ReBrCl6 in C2/c by r2SCAN+rVV10 -> magnitude of the Br quadrupole coupling constant 961 MHz, highest nuclear quadrupole resonance frequency of bromine 481 MHz
amorphous O0.625Al0.25Si0.125, F at an interstitial site (F_i) by HSE06 (remark: this method failed its lab check; a learned potential made the glass; HSE06 spreads holes too much in silica; the carrier often lies away from the defect) -> CTL standard deviation across sites, (0/-1), relative to E_VBM 0.16 eV
Cd4SeS3 in R3m, (11-20) surface, ending in Cd4SeS3 over Cd4SeS3, from the bulk band edges by r2SCAN+rVV10 -> CBM depth below vacuum 4.87 eV
YMg5Pd2 in Immm by r2SCAN -> ΔHf -0.43 eV atom⁻¹
KNaFeO3 in C2/c by r2SCAN + SOC -> magnetocrystalline anisotropy K 0.98 MJ/m³, magnetocrystalline anisotropy (MCA) 0.50 meV per magnetic atom
Ti6GaN in R-3, (11-20) surface, ending in Ti over Ti and Ti by r2SCAN -> specific surface energy 2.23 J/m^2
GaRuO4 in P21/c by r2SCAN shifted to the HSE06 gap -> computed E_onset − Eg 0.14 eV, direct absorption edge (α = 10 μm⁻¹) 2.09 eV, α at 589 nm (direct transitions only) 12 per μm, η_max of an ideal 0.5 μm thick solar cell (direct transitions only) 24.1 %
MgH10As4O16 in P-1 by HSE06 -> computed direct band gap 6.06 eV, computed electronic band gap Eg with SOC included 6.03 eV